First-principles data

double perovskite La2CoTiO6 was studied in r²SCAN+U, where its cell volume V (20 atoms) equals 247.4 Å³.

Within DFT (LDA), Al6N2As3Sb (P3m1) is found to have a cell volume V (12 atoms) of 224.0 Å³ and a volume per atom of 18.67 Å³.

NaTaO3 (sodium tantalum oxide) (Cmmm) was studied in DFT-PBEsol, where its cell volume V equals 256.2 Å³ and its number of atoms in the cell equals 20.

FeSe (P4/nmm) was studied in rev-vdW-DF2 (remark: doubtful), where its cell volume V (4 atoms) equals 72.50 Å³.

Sn2S2SeTe (Pm) was studied in r²SCAN+D3(BJ), where its cell volume V equals 157.4 Å³ and its number of formula units Z equals 1.

BeO (beryllium oxide) (P6_3/m) was studied in PET-OMAD-S (machine-learned potential), where its cell volume V (12 atoms) equals 97.78 Å³.

the Mg-Zr-Ag compound MgZrAg (P4/nmm) was studied in DFT-PBEsol, where its cell volume V (Z = 2) equals 119.6 Å³.

Tl3PoF (Pm-3m) was studied in B1WC, where its cell volume V (5 atoms) equals 141.3 Å³ and its volume per atom equals 28.27 Å³.

Within rVV10, AlB2N3 (Amm2) is found to have a cell volume V of 254.8 Å³ and a number of atoms in the cell of 24.

Within DFT (r2SCAN), NbO-type WN is found to have a cell volume V (Z = 3) of 68.95 Å³.

ZrPdP (zirconium palladium phosphide) (P-62m) was studied in DFT (r2SCAN), where its cell volume V (Z = 3) equals 144.4 Å³.

the Hf-Pd compound HfPd5 (Cmmm) was studied in MACE-MPA-0 (machine-learned potential), where its cell volume V equals 192.9 Å³, its number of atoms in the cell equals 12 and its volume per atom equals 16.07 Å³.